Calculated properties

r2SCAN meta-GGA run on KZnGe [P6_3/mmc] finished: magnetic moment = 0.4 μB/formula unit
r2SCAN+rVV10 run on BaAu2Se2 [C2/m] finished: net moment = 0.00 μB/formula unit
r2SCAN meta-GGA run on Ba2Mn3CoAs4 [C2/m] finished: magnetic moment = 0.00 μB per formula unit
HSE06 hybrid DFT run on Fe5Ni6Si [C2/m] finished: magnetic moment per formula unit = 19.74 μB
r2SCAN meta-GGA run on Zr6ZnSn [Pm-3] finished: net moment = 0.00 μB/formula unit
r2SCAN meta-GGA run on EuYPd6 [P4/mmm] (remark: the magnetic order is undecided) finished: total magnetic moment = 0.00 μB per formula unit
r2SCAN-L run on MnTe [P4/nmm] (remark: not the ground state) finished: net moment = 2.28 μB/formula unit
r2SCAN meta-GGA run on KNiScS3 [P21/m] finished: total magnetic moment = 0.00 μB per formula unit
r2SCAN meta-GGA run on Cu3BS4 [I-42m] finished: magnetic moment per formula unit = 0.00 μB
r2SCAN+D4 run on SiH3F3·H2O [P2_1] finished: total spin moment per formula unit = 0.00 μB
r2SCAN meta-GGA run on Zr8TiO [C2/m] finished: total magnetic moment = 0.00 μB/formula unit
r2SCAN+rVV10 run on Cs6Li5AlAs2Te2Se2 [Pccm] finished: net moment = 0.00 μB/formula unit
RPBE run on Mn3AlC [Pm-3m] (remark: other calculations of this phase find no net moment) finished: total magnetic moment per formula unit = 3.96 μB
r2SCAN meta-GGA run on Ti2NbSi [Cmcm] finished: net moment = 0.00 μB/formula unit
r2SCAN+rVV10 run on CsNpI6 [R-3m] finished: magnetic moment = 2.23 μB/formula unit
r2SCAN+rVV10 run on KMgHg2P [P4/nmm] finished: total spin moment = 0.00 μB/formula unit